Compound, Symmetry, Method, Result
Th2RuGe2, C2/m, r²SCAN, unit cell volume (20 atoms) 459.8 Å³
chalcopyrite AlCuS2, No. 122, SCAN, unit cell volume 291.7 Å³; number of formula units Z 4
GeSb2Te4, R3m, r2SCAN+rVV10, "unit cell volume (hexagonal axes, Z = 3) 663.9 Å³; volume per atom 31.62 Å³"
WHg2TlF6, Immm, PET-MAD-S 1.6 (machine-learned potential), unit cell volume 445.5 Å³; number of atoms in the cell 20
LaO6Pb2Ta, No. 12, PBEsol, unit cell volume (Z = 2) 305.1 Å³; volume per atom 15.26 Å³
AlO3Y, No. 167, r²SCAN, unit cell volume (hexagonal axes) 302.6 Å³; number of atoms in the cell 30
wurtzite GaP, -, PBE, unit cell volume 83.37 Å³; number of atoms in the cell 4
antifluorite Rb2Te, Fm-3m, PBEsol, unit cell volume 600.8 Å³; number of formula units Z 4; volume per atom 50.06 Å³
DyAgCu3Au, R3m, MACE-MPA-0 (machine-learned potential), "unit cell volume (hexagonal axes, 18 atoms) 296.7 Å³; volume per atom 16.48 Å³"
CoSiSn, No. 216, r2SCAN+rVV10, unit cell volume (12 atoms) 189.2 Å³
C3Lu2N6, No. 167, PET-OMAD-S (machine-learned potential), unit cell volume (hexagonal axes) 980.7 Å³; number of atoms in the cell 66
BeCa3Ge6, No. 6, PBEsol, unit cell volume 220.5 Å³; number of formula units Z 1; volume per atom 22.05 Å³